| compound | symmetry | case | functional | remark | result |
|---|---|---|---|---|---|
| monoclinic LaAs2 | #9 | substitutional selenium impurity at the arsenic site, on the 4a site, fractional coordinates 0.2, 0.38, 0.1 | HSE | further charges may be stable | (+/0) thermodynamic transition level above the valence band edge 1.04 eV; (+/0) thermodynamic transition level below the conduction band edge 0.01 eV |
| trigonal Li2ZrP2 | #164 | - | PET-OMat-S (machine-learned potential) | - | lowest zone-center optical phonon frequency (negative if imaginary) 145.4 1/cm |
| monoclinic Na4MgTeO6 | #5 | sodium-on-magnesium antisite, optimal growth conditions for forming the defect | r2SCAN with HSE06 band edges | further charges may be stable | formation energy with the Fermi level at midgap 0.13 eV |
| tetragonal Ni2AuIn | #123 | substitutional copper impurity at the gold site, 1 out of 8 | r2SCAN+rVV10 | doubtful: the average over energy may be far from the value at the Fermi level itself, and can even change the other way | DOS near EF (about ±0.4 eV) 0.523 states/eV per atom |
| MgAg2Zn6 | Immm | - | r²SCAN | - | hyperbolic bandwidth 0.00 eV; avg. Im ε_inter for λ from 800 to 2500 nm 39 |
| tetragonal HfGeS | #139 | - | r²SCAN | - | band center ε_3p − EF of occupied S states -5.44 eV |
| tetragonal AgIn8(100) | #139 | film thickness 4.9 Å | r2SCAN+rVV10 | doubtful | DOS near EF (about ±0.2 eV) 0.726 states/eV per atom |
| monoclinic Sc6GeTe3Se2 | #12 | - | r²SCAN | - | worst-axis ρ0λ 37.7 ×10⁻¹⁶ Ω m² |